DFT results

- YCu3As2 (No. 164): r2SCAN energy above hull 65 meV/atom, cohesive energy 4.15 eV/atom, states at Fermi level 0.04 per eV per atom, unenhanced Sommerfeld coefficient 0.60 mJ/(mol K²), density 7.33 g/cm³
- Ti2S3 (titanium(III) sulfide) (No. 148): r2SCAN energy above hull 17 meV/atom, cohesive energy 5.27 eV/atom, states at Fermi level 0.58 per eV per atom, unenhanced Sommerfeld coefficient 6.80 mJ/(mol K²), density 3.60 g/cm³; vs measured: Ti2S3 (phase not stated): density = 3.56 g/cm³ (298 K)
- Sc4InSnN2 (P-6m2): r2SCAN energy above hull 40 meV/atom, cohesive energy 5.29 eV/atom, states at Fermi level 0.45 per eV per atom, unenhanced Sommerfeld coefficient 8.40 mJ/(mol K²), density 5.38 g/cm³, formation energy with spin-orbit coupling -1.372 eV/atom
- Ce2PuHf3N6 (No. 12): r2SCAN energy above hull 11 meV/atom, cohesive energy 6.77 eV/atom, states at Fermi level 0.58 per eV per atom, unenhanced Sommerfeld coefficient 16.6 mJ/(mol K²), density 11.75 g/cm³, formation energy with spin-orbit coupling -1.855 eV/atom
- YSc3 (No. 63): r2SCAN energy above hull 35 meV/atom, cohesive energy 4.02 eV/atom, states at Fermi level 0.88 per eV per atom, unenhanced Sommerfeld coefficient 8.28 mJ/(mol K²), density 3.44 g/cm³
- Rh2Se3 (No. 167): r2SCAN energy above hull 5 meV/atom, cohesive energy 4.20 eV/atom, states at Fermi level 0.05 per eV per atom, unenhanced Sommerfeld coefficient 0.65 mJ/(mol K²), density 7.74 g/cm³
- TiNb3Ga2N2 (P3m1): r2SCAN energy above hull 100 meV/atom, cohesive energy 5.84 eV/atom, states at Fermi level 0.34 per eV per atom, unenhanced Sommerfeld coefficient 6.48 mJ/(mol K²), density 7.53 g/cm³
- Ca2Pd4CuGa3 (P-4m2): r2SCAN energy above hull 44 meV/atom, cohesive energy 3.98 eV/atom, states at Fermi level 0.36 per eV per atom, unenhanced Sommerfeld coefficient 8.5 mJ/(mol K²), density 7.08 g/cm³
- La4SnPSe2 (No. 10): r2SCAN+rVV10 energy above hull 44 meV/atom, cohesive energy 5.50 eV/atom, states at Fermi level 0.32 per eV per atom, unenhanced Sommerfeld coefficient 6.00 mJ/(mol K²), density 5.97 g/cm³, formation energy with spin-orbit coupling -1.834 eV/atom
- Sc3Mg2Ru (No. 65): r2SCAN energy above hull 10 meV/atom, cohesive energy 3.92 eV/atom, states at Fermi level 0.38 per eV per atom, unenhanced Sommerfeld coefficient 5.40 mJ/(mol K²), density 3.78 g/cm³
- CaPdPtIn2 (P4/nmm): r2SCAN energy above hull 67 meV/atom, cohesive energy 4.06 eV/atom, states at Fermi level 0.46 per eV per atom, unenhanced Sommerfeld coefficient 5.35 mJ/(mol K²), density 8.62 g/cm³, formation energy with spin-orbit coupling -0.714 eV/atom
- BaAg2Au (R3m): r2SCAN energy above hull 51 meV/atom, cohesive energy 3.19 eV/atom, states at Fermi level 0.28 per eV per atom, unenhanced Sommerfeld coefficient 2.64 mJ/(mol K²), density 8.50 g/cm³, formation energy with spin-orbit coupling -0.380 eV/atom
- LaHgTc2O8 (No. 164): r2SCAN+rVV10 energy above hull 138 meV/atom, cohesive energy 5.22 eV/atom, states at Fermi level 0.41 per eV per atom, unenhanced Sommerfeld coefficient 11.6 mJ/(mol K²), density 4.37 g/cm³, formation energy with spin-orbit coupling -1.792 eV/atom
- Y3HfAl8 (No. 156): r2SCAN energy above hull 38 meV/atom, cohesive energy 4.48 eV/atom, states at Fermi level 0.43 per eV per atom, unenhanced Sommerfeld coefficient 12.4 mJ/(mol K²), density 4.72 g/cm³, formation energy with spin-orbit coupling -0.525 eV/atom
- Y3Ru3InGa8 (No. 221): r2SCAN energy above hull 0.0 meV/atom, cohesive energy 4.39 eV/atom, states at Fermi level 0.34 per eV per atom, unenhanced Sommerfeld coefficient 12.0 mJ/(mol K²), density 7.80 g/cm³
- Mg2RuZn6 (No. 12): r2SCAN energy above hull 84 meV/atom, cohesive energy 2.17 eV/atom, states at Fermi level 0.28 per eV per atom, unenhanced Sommerfeld coefficient 5.85 mJ/(mol K²), density 6.19 g/cm³